DFT results

formula  space group  theory  result
Li3SmI6  C2/m  r2SCAN+rVV10  unit cell volume (20 atoms) 675.2 Å³; volume per atom 33.76 Å³
titanite-type CaSi2O5  C2/c  HSEsol  volume of the unit cell (32 atoms) 315.2 Å³
AuRu2O3F6  Cm  DFT (r2SCAN)  volume of the unit cell 348.7 Å³; number of formula units Z 2
AlSb  -  PET-OMAD-S (machine-learned potential)  unit cell volume (8 atoms) 233.1 Å³